Calculated properties

tetragonal Cr3Fe2N (P41212); DFT-r2SCAN; Fe local moment: 2.55 μB; N local moment: 0.10 μB
monoclinic PdGeSeS2 (C2/m), S vacancy, site 4i at 0.13 0 0.96; DD-RSH-CAM; (0/2+) transition level above the valence band: 0.65 eV; (0/2+) transition level below the conduction band: 1.83 eV; (-/0) acceptor level above the valence band: 1.60 eV; (-/0) acceptor level below the conduction band: 0.88 eV; (2-/-) double acceptor level above the valence band: 2.03 eV; (2-/-) double acceptor level below the conduction band: 0.44 eV